Simulation summary

Crystal & Symmetry & Functional & Remark & Result \\
\hline
InSbTe$_2$ & No. 123 & MACE-MPA-0 (machine-learned potential) & - & unit cell volume (Z = 1) 127.9 Å³ \\
SnZrSe$_4$ & No. 10 & HSE06 hybrid DFT & - & unit cell volume (6 atoms) 174.7 Å³ \\
Cd$_2$RbSb$_2$ & No. 164 & r2SCAN+rVV10 & - & unit cell volume 167.3 Å³; number of formula units Z 1 \\
AuLaO & No. 129 & r2SCAN+D3(BJ)-ATM & - & unit cell volume (Z = 2) 122.6 Å³ \\
TiZrHfTe$_5$S & No. 1 & HSE06+D3(BJ) & - & unit cell volume (Z = 1) 235.0 Å³; volume per atom 26.11 Å³ \\
1T-titanium ditelluride & No. 164 & DFT-LDA & - & unit cell volume (3 atoms) 76.17 Å³ \\
ScCuIn2 & Cmcm & DFT (PBEsol) & - & unit cell volume 308.0 Å³; number of atoms in the cell 16; volume per atom 19.25 Å³ \\
AlB$_3$N$_4$ & No. 44 & GFN1-xTB (tight binding) & doubtful: it relaxed to a cell whose proportions differ from the given one's by over 8% & unit cell volume (Z = 2) 184.8 Å³ \\
Al$_2$MnTe$_4$ & No. 121 & HSE06 hybrid DFT & - & unit cell volume 447.9 Å³; number of formula units Z 2 \\
Nb$_2$ZrSi$_2$C$_5$ & No. 160 & r2SCAN+SOC & - & unit cell volume (hexagonal axes) 393.7 Å³; number of formula units Z 3; volume per atom 13.12 Å³ \\
Sc2TeSe2 & Immm & r2SCAN+rVV10 & - & unit cell volume 266.6 Å³; number of atoms in the cell 10; volume per atom 26.66 Å³ \\
tin dioxide (SnO$_2$) & No. 122 & DFT (PBEsol) & - & unit cell volume 263.7 Å³; number of atoms in the cell 12; volume per atom 21.97 Å³ \\
AlSi$_4$C$_4$N & No. 160 & r2SCAN meta-GGA & - & unit cell volume (hexagonal axes, Z = 3) 310.8 Å³ \\
GaY$_3$Mg$_2$ & No. 164 & DFT (PBEsol) & - & unit cell volume (6 atoms) 147.7 Å³ \\
ZnTe & F-43m & PW91 & - & unit cell volume (8 atoms) 233.8 Å³ \\
Sn$_2$ZnCdO$_6$ & No. 146 & r2SCAN+rVV10 & - & unit cell volume (hexagonal axes) 360.6 Å³; number of atoms in the cell 30 \\